Computed values

compound	symmetry	functional	result	experiment
CaMoO3	P21/c, monoclinic	r2SCAN+U	α_V/3 at 300 K 7.6 ×10⁻⁶ K⁻¹; mean coefficient of linear thermal expansion from 300 to 1000 K 8.9 ×10⁻⁶ K⁻¹; fully quasi-harmonic thermal expansion coefficient at 300 K 7.9 ×10⁻⁶ K⁻¹; average Gruneisen parameter at 300 K 1.47; isochoric temperature derivative of pressure at 300 K 4.0 MPa/K; zero-point volume expansion 0.69 % of volume	CaMoO3 (perovskite, Pnma): linear thermal expansion coefficient 11 10⁻⁶/K (300 to 1273 K, oxygen-deficient, in air, N2 or H2)
NiCuZn2Se4	I-42m, tetragonal	PBEsol+DMFT	computed E_gap 0.0 eV	-